## InAs₀.₈₁₂₅Sb₀.₁₈₇₅/InP₀.₈₁₂₅Sb₀.₁₈₇₅ heterostructure grown on InAs(001)
HSE06 with spin–orbit coupling results
conduction-band offset (InP₀.₈₁₂₅Sb₀.₁₈₇₅ minus InAs₀.₈₁₂₅Sb₀.₁₈₇₅): 0.338 eV
valence-band offset (InAs₀.₈₁₂₅Sb₀.₁₈₇₅ minus InP₀.₈₁₂₅Sb₀.₁₈₇₅): 0.245 eV
calculated band gap Eg of InAs₀.₈₁₂₅Sb₀.₁₈₇₅: 0.112 eV
calculated band gap Eg of InP₀.₈₁₂₅Sb₀.₁₈₇₅: 0.696 eV